{"compound": "orthorhombic BaYAuTe3", "space_group": "Cmcm", "method": "r2SCAN+rVV10", "Ba 5p orbital occupancy per atom": 6.0, "occupied Ba 5p band center relative to the valence band maximum [eV]": -13.83, "Y 4d orbital occupancy per atom": 1.9, "Au 5d orbital occupancy per atom": 9.8, "occupied Au 5d band center relative to the valence band maximum [eV]": -4.31, "Te 5s orbital occupancy per atom": 1.8}
{"compound": "tetragonal CaRuIrGe2", "space_group": "I-4m2", "method": "DFT (r2SCAN)", "Ge 4p orbital occupancy per atom": 3.0, "germanium 4p band centre (filled states only, Fermi level at zero) [eV]": -3.74}
{"compound": "tetragonal La2CuCdAs2O2", "space_group": "P-4m2", "method": "DFT (r2SCAN)", "O 2p orbital occupancy per atom": 4.7, "oxygen 2p band centre (filled states only, Fermi level at zero) [eV]": -3.49}
{"compound": "Ca2PtAu", "space_group": "Amm2", "method": "DFT (r2SCAN)", "Pt 5d orbital occupancy per atom": 9.5, "platinum 5d band centre (filled states only, Fermi level at zero) [eV]": -2.60, "Au 5d orbital occupancy per atom": 9.8, "gold 5d band centre (filled states only, Fermi level at zero) [eV]": -4.99}